FeGe₂MgO₆ (space group C2/c), (110) facet / r²SCAN+U / adsorption energy of CO at a cation site: -0.62 eV